Calculated properties

compound	space group	theory	remark	bulk/shear modulus ratio	speed of sound (longitudinal) [km s⁻¹]	transverse acoustic velocity [km s⁻¹]	average speed of sound [km s⁻¹]	Debye temperature (Θ$_D$) [K]	amorphous limit of the lattice thermal conductivity [W/mK]
Al$_2$AuCo	P4/mmm, tetragonal	DFT-r2SCAN	metallic, and in good metals electrons carry most of the heat	2.21	5.24	2.78	3.11	387	1.0
Mg$_2$Ba$_2$GeSi	P$\bar{6}$m2, hexagonal	DFT-r2SCAN	-	1.27	4.43	2.75	3.03	288	0.56
ZnPdNi$_2$Sc$_4$	R$\bar{3}$m, rhombohedral	DFT-r2SCAN	metallic, and in good metals electrons carry most of the heat	3.13	5.17	2.45	2.76	320	0.85
TiMg$_7$	Fm$\bar{3}$m, cubic	DFT-r2SCAN	metallic, and in good metals electrons carry most of the heat	1.99	5.98	3.28	3.66	390	0.89
TaAlBa$_2$O$_6$	Fm$\bar{3}$m, cubic	DFT-r2SCAN	-	1.69	6.48	3.73	4.14	529	1.4
Ga2SeS2	I41md	r2SCAN+rVV10	-	1.45	4.06	2.44	2.70	277	0.59
In$_2$Au$_2$AgMgY$_3$	Amm2, orthorhombic	DFT-r2SCAN	metallic, and in good metals electrons carry most of the heat	2.14	4.03	2.16	2.41	253	0.58
MoO$_5$P	P4/n, tetragonal	r2SCAN+U+rVV10	-	1.22	5.73	3.59	3.95	523	1.4